- monoclinic Ag₂CdSiSe₂S₂ in C2, europium incorporated on the cadmium sublattice, at the defect's most favorable μ limit: r2SCAN with HSE06 band edges (remark: further charges may be stable) formation energy with Fermi level at valence band top (charge 0) 0.81 eV
- AlPS4 in P-42c, S on Al's site, in the growth that favours it most: r2SCAN+rVV10 with HSE06 band edges formation energy with Fermi level at valence band top (charge +1) 0.90 eV, formation energy with Fermi level at valence band top (charge 0) 1.43 eV, formation energy with Fermi level at valence band top (charge -1) 2.93 eV
- YAG (Y₃Al₅O₁₂), magnesium incorporated on the yttrium sublattice, at the defect's most favorable μ limit: r2SCAN with HSE06 band edges (remark: further charges may be stable) formation energy with Fermi level at valence band top (charge +1) 2.15 eV, formation energy with Fermi level at valence band top (charge 0) 2.29 eV, formation energy with Fermi level at valence band top (charge -1) 3.92 eV
- pyrochlore Lu₂Sn₂O₇, oxygen self-interstitial, at the defect's most favorable μ limit: r2SCAN with HSE06 band edges (remark: further charges may be stable) formation energy with Fermi level at valence band top (charge 0) 2.90 eV, formation energy with Fermi level at valence band top (charge -1) 5.41 eV, formation energy with Fermi level at valence band top (charge -2) 6.39 eV
- monoclinic Cd₃O₂S in Cc, cadmium vacancy, Wyckoff 4a (0.06, 0.23, 0.51), at the chemical potential limit that most favors the defect: r2SCAN with HSE06 band edges (remark: further charges may be stable) formation energy with Fermi level at valence band top (charge +4) -1.78 eV, formation energy with Fermi level at valence band top (charge +3) -0.84 eV, formation energy with Fermi level at valence band top (charge +2) 0.18 eV, formation energy with Fermi level at valence band top (charge +1) 1.27 eV, formation energy with Fermi level at valence band top (charge 0) 2.40 eV
- monoclinic ScWN₃ in P2₁/m, nitrogen vacancy, Wyckoff 2e, x = 0.78, y = 0.25, z = 0.76, equilibrated with the competing phases the compound would decompose into: r2SCAN with HSE06 band edges (remark: further charges may be stable) formation energy with Fermi level at valence band top (charge +3) -2.50 eV, formation energy with Fermi level at valence band top (charge +2) -0.89 eV, formation energy with Fermi level at valence band top (charge +1) 1.02 eV
- O1-NiO₂ in P3̄m1, hydrogen interstitial, Δμ from equilibrium with the host's decomposition products: r2SCAN+rVV10 with HSE06 band edges (remark: further charges may be stable) formation energy with Fermi level at valence band top (charge +1) -1.29 eV, formation energy with Fermi level at valence band top (charge 0) 0.80 eV
- monoclinic BaGa₂As₂ in P2₁/c, arsenic vacancy, Wyck. 4e, frac. coords 0.29 0.11 0.97, defect's lowest-energy growth limit: r2SCAN+rVV10 with HSE06 band edges formation energy with Fermi level at valence band top (charge -1) 2.57 eV, formation energy with Fermi level at valence band top (charge -2) 4.04 eV, formation energy with Fermi level at valence band top (charge -3) 5.42 eV
- orthorhombic Al₂O₃ in Pna2₁, titanium incorporated on the aluminum sublattice, Wyckoff 4a (0.17, 0.03, 0), at the chemical potential limit that most favors the defect: r2SCAN with HSE06 band edges formation energy with Fermi level at valence band top (charge +1) -3.43 eV, formation energy with Fermi level at valence band top (charge -1) 7.15 eV, formation energy with Fermi level at valence band top (charge -2) 14.64 eV
- cubic IrSbTe in P2₁3, fluorine incorporated on the tellurium sublattice, at the defect's most favorable μ limit: r2SCAN with HSE06 band edges (remark: further charges may be stable) formation energy with Fermi level at valence band top (charge +1) 1.50 eV, formation energy with Fermi level at valence band top (charge 0) 2.74 eV
- trigonal ZnS in P3m1, promethium incorporated on the zinc sublattice, Wyckoff position 1b at (1/3, 2/3, 0.38), growth conditions that minimize the defect formation energy: r2SCAN with HSE06 band edges (remark: further charges may be stable) formation energy with Fermi level at valence band top (charge +1) -0.40 eV, formation energy with Fermi level at valence band top (charge 0) 2.87 eV, formation energy with Fermi level at valence band top (charge -1) 6.43 eV
- tetragonal ordered Hg₀.₅Zn₀.₅Te in P4̄m2, tellurium self-interstitial, at the defect's most favorable μ limit: r2SCAN+rVV10 with HSE06 band edges formation energy with Fermi level at valence band top (charge +2) 1.92 eV, formation energy with Fermi level at valence band top (charge +1) 1.51 eV, formation energy with Fermi level at valence band top (charge 0) 1.85 eV